## amorphous HfO$_{2}$, electrons trapped by the film itself
HSE06 results
remark: this method missed its lab check; a learned potential made the glass
σ of the vertical level E − E$_{V}$ over sites, q = -1 → 0: 0.14 eV
σ of the vertical level E − E$_{V}$ over sites, q = -2 → -1: 0.36 eV

## amorphous ZrSiO4, P on Si's site
HSE06 results
remark: this method missed its lab check; a learned potential made the glass
σ of the vertical level E − E$_{V}$ over sites, q = -1 → 0: 0.35 eV

## amorphous InGaZnO4, interstitial Pt
HSE06 results
remark: this method missed its lab check; a learned potential made the glass
σ of the vertical level E − E$_{V}$ over sites, q = +3 → +2: 0.27 eV
σ of the vertical level E − E$_{V}$ over sites, q = +1 → +2: 0.38 eV
σ of the vertical level E − E$_{V}$ over sites, q = 0 → +1: 0.28 eV

## amorphous Al$_{2}$O$_{3}$, Gd at the Al position
HSE06 results
remark: this method missed its lab check; a learned potential made the glass; only 2 of 6 sites gave a value
σ of the vertical level E − E$_{V}$ over sites, q = +1 → 0: 0.26 eV

## amorphous Ta$_{2}$O$_{5}$, Sc at the Ta position
HSE06 results
remark: this method missed its lab check; a learned potential made the glass
σ of the vertical level E − E$_{V}$ over sites, q = -1 → -2: 0.09 eV

## amorphous Si$_{4}$N$_{2}$O$_{5}$, Ge at the Si position
HSE06 results
remark: this method missed its lab check in oxides; a learned potential made the glass; HSE06 spreads holes too much in silica
σ of the vertical level E − E$_{V}$ over sites, q = -1 → 0: 0.96 eV
σ of the vertical level E − E$_{V}$ over sites, q = -2 → -1: 0.77 eV

## amorphous HfSiO4, Te on Hf's site
HSE06 results
remark: this method missed its lab check; a learned potential made the glass; often inside a band
σ of the vertical level E − E$_{V}$ over sites, q = +1 → +2: 0.32 eV
σ of the vertical level E − E$_{V}$ over sites, q = 0 → +1: 0.19 eV

## amorphous Ga2O3, Zn on Ga's site
HSE06 results
remark: this method missed its lab check; a learned potential made the glass; only 3 of 6 sites gave a value
σ of the vertical level E − E$_{V}$ over sites, q = -1 → 0: 0.17 eV

## amorphous AlN, N self-interstitial
HSE06 results
remark: this method missed its lab check in oxides; a learned potential made the glass
σ of the vertical level E − E$_{V}$ over sites, q = +1 → 0: 0.30 eV
σ of the vertical level E − E$_{V}$ over sites, q = 0 → -1: 0.35 eV
σ of the vertical level E − E$_{V}$ over sites, q = -3 → -2: 0.51 eV

## amorphous ZrO$_{2}$, Se at the Zr position
HSE06 results
remark: this method missed its lab check; a learned potential made the glass
σ of the vertical level E − E$_{V}$ over sites, q = +2 → +1: 0.27 eV
σ of the vertical level E − E$_{V}$ over sites, q = +1 → +2: 0.32 eV
σ of the vertical level E − E$_{V}$ over sites, q = +1 → 0: 0.32 eV
σ of the vertical level E − E$_{V}$ over sites, q = -1 → 0: 0.23 eV

## amorphous SiO$_{2}$, Br interstitial
HSE06 results
remark: this method missed its lab check; a learned potential made the glass; HSE06 spreads holes too much in silica
σ of the vertical level E − E$_{V}$ over sites, q = +1 → 0: 0.92 eV
σ of the vertical level E − E$_{V}$ over sites, q = 0 → -1: 0.10 eV
σ of the vertical level E − E$_{V}$ over sites, q = -1 → 0: 0.54 eV

## amorphous HfAl2O5, holes trapped by the film itself
HSE06 results
remark: this method missed its lab check; a learned potential made the glass
σ of the vertical level E − E$_{V}$ over sites, q = +2 → +1: 0.21 eV
σ of the vertical level E − E$_{V}$ over sites, q = +1 → 0: 0.40 eV

## amorphous GeO$_{2}$, N interstitial
HSE06 results
remark: this method missed its lab check; a learned potential made the glass
σ of the vertical level E − E$_{V}$ over sites, q = +1 → 0: 0.37 eV
σ of the vertical level E − E$_{V}$ over sites, q = 0 → +1: 0.30 eV
σ of the vertical level E − E$_{V}$ over sites, q = -1 → 0: 0.42 eV
σ of the vertical level E − E$_{V}$ over sites, q = -2 → -1: 0.18 eV

## amorphous Y$_{2}$O$_{3}$, N interstitial
HSE06 results
remark: this method missed its lab check; a learned potential made the glass
σ of the vertical level E − E$_{V}$ over sites, q = -3 → -2: 0.30 eV